| compound | space group | method | unit cell volume (hexagonal axes, Z = 6) [Å³] |
|---|---|---|---|
| calcium tin sulfide CaSnS3 | R-3c | r²SCANh+SOC | 687.3 |